crystal, space group, functional, remark, result
TiSi35C36, "P3m1, no. 156", HSE06+D3, -, total spin moment per formula unit 0.00 μB
CoPd2, "C2/m, no. 12", HISS, -, magnetic moment 2.83 μB/formula unit
EuMgAl3, "F222, no. 22", HSE06, another spin order may be lower, magnetic moment per formula unit 7.05 μB
TlCrTe2, "P-3m1, no. 164", r2SCAN, -, M_tot per f.u. 3.05 μ_B